Simulation summary

compound & space group & theory & result \\
\hline
wurtzite HgS & - & r2SCAN+rVV10 & electrons per atom (filled shells, Hg 5d) 10; band centre from the Fermi level (filled shells, Hg 5d) -6.52 eV; electrons per atom (filled shells, S 3p) 5.0; band centre from the Fermi level (filled shells, S 3p) -2.80 eV \\
rubidium magnesium iron bromide RbMgFe₂Br₈ & P1, no. 1 & r2SCAN+U+rVV10 & electrons per atom (filled shells, Rb 4p) 6.0; band centre from the valence band top (filled shells, Rb 4p) -10.22 eV; electrons per atom (filled shells, Fe 3d) 6.1; band centre from the valence band top (filled shells, Fe 3d) -5.11 eV; electrons per atom (filled shells, Br 4p) 5.6; band centre from the valence band top (filled shells, Br 4p) -2.45 eV \\